* Rb2NaCdF6 (space group Fm-3m): DFT-r2SCAN ratio of absorption cross-section to particle volume for a small sphere suspended in water at wavelengths of 400 to 700 nm 13 μm²/μm³, ratio of absorption cross-section to particle volume for a small sphere suspended in water at wavelengths of 700 to 1350 nm 7.9 μm²/μm³
* BaGe7P12 (space group R-3): DFT-PBEsol calculated lowest direct band-gap energy E_dir 1.114 eV